Simulation summary

DFT-PBEsol gives rhombohedral iron trifluoride a volume of the unit cell (hexagonal axes) of 311.2 Å³, a number of formula units Z of 6 and a volume per atom of 12.97 Å³.
DFT-PBE predicts that Ba<sub>2</sub>Zr<sub>2</sub>Se<sub>3</sub>Te<sub>3</sub> (No. 187) has a cell volume of 322.8 Å³ and a number of atoms in the cell of 10.
DFT-PBEsol gives La<sub>2</sub>Zn<sub>4</sub>InGa (No. 25) a conventional cell volume of 165.6 Å³, a number of formula units Z of 1 and a volume per atom of 20.70 Å³.
PET-OMat-S (machine-learned potential) gives MnFePt<sub>6</sub> (No. 123) a unit cell volume of 120.2 Å³, a number of atoms in the cell of 8 and a volume per atom of 15.02 Å³.